Calculations on BeAt2O6 [P2_1] with r2SCAN yield a cell volume of 246.8 Å³ and a number of formula units Z of 2. Calculations on cubic Ca3PCl3 with PET-OMat-S (machine-learned potential) yield a unit cell volume (Z = 1) of 186.4 Å³. With r2SCAN, we obtain for CsNaZnS2 [I-4m2] a volume of the unit cell (10 atoms) of 257.4 Å³ and a volume per atom of 25.74 Å³. With r²SCAN+SOC, we obtain for Ga2SnTe [I-42d] a unit cell volume (16 atoms) of 479.5 Å³ and a volume per atom of 29.97 Å³. Calculations on Hf3TiC2N2 [P4mm] with SCAN yield a volume of the unit cell of 91.36 Å³, a number of formula units Z of 1 and a volume per atom of 11.42 Å³. With PBEsol, we obtain for AlInB10As12 [Cm] a conventional cell volume of 738.1 Å³ and a number of atoms in the cell of 48. With PBEsol, we obtain for HfMo2Si6 [C222] a volume of the unit cell (Z = 2) of 253.8 Å³ and a volume per atom of 14.10 Å³. Calculations on Nb4B2SnS [Amm2] with r2SCAN yield a cell volume (Z = 2) of 245.2 Å³. With PBE, we obtain for Heusler MgPd2In a volume of the conventional unit cell of 273.4 Å³ and a number of formula units Z of 4. With MS2, we obtain for LiIrIn2 [Fm-3m] a cell volume of 266.5 Å³ and a number of atoms in the cell of 16. With PBE, we obtain for Rh2MnPb [Fm-3m] a unit cell volume (16 atoms) of 262.1 Å³ and a volume per atom of 16.38 Å³. With PET-OMAD-S (machine-learned potential), we obtain for Rh5PtAu2Zn4 [I4/mmm] a cell volume V of 334.8 Å³ and a number of atoms in the cell of 24. Calculations on SrLuInBr6 [P-31c] with PBE yield a volume of the unit cell of 710.3 Å³ and a number of formula units Z of 2. Calculations on Ca3GeN3 [R-3] with vdW-DF3-opt2 yield a unit cell volume (hexagonal axes) of 672.9 Å³ and a number of atoms in the cell of 42. Calculations on ZrCo2Si3 [I4/mmm] with SevenNet-l3i5 (machine-learned potential) yield a unit-cell volume (24 atoms) of 336.0 Å³. With r²SCAN+D3(BJ), we obtain for uzonite (tetraarsenic pentasulfide) a unit cell volume (Z = 2) of 454.4 Å³. With HSE06+D3, we obtain for SiAsH [Pnma] a unit cell volume of 194.6 Å³ and a number of formula units Z of 4. Calculations on Lu2NS [R3m] with BEEF-vdW yield a unit-cell volume (hexagonal axes) of 201.3 Å³ and a number of atoms in the cell of 12. Calculations on ZrOSe [P4/nmm] with r²SCAN+rVV10 yield a volume of the unit cell of 89.28 Å³ and a number of atoms in the cell of 6. Calculations on ScCo5Si2 [P4/mmm] with PBEsol yield a unit cell volume (Z = 1) of 89.84 Å³. With HSE06, we obtain for Sr3Lu4O9 [R32] a volume of the unit cell (hexagonal axes) of 739.6 Å³ and a number of formula units Z of 3. With r²SCAN+rVV10, we obtain for RbAuZrTe3 [P2_1/m] a volume of the conventional unit cell (12 atoms) of 379.1 Å³ and a volume per atom of 31.59 Å³. Calculations on TiNiSi [F-43m] with SevenNet-0+D3(BJ) (machine-learned potential) yield a volume of the unit cell of 167.6 Å³ and a number of formula units Z of 4. With r2SCAN, we obtain for MnIr6AlB [F-43m] a unit cell volume of 488.5 Å³ and a number of formula units Z of 4.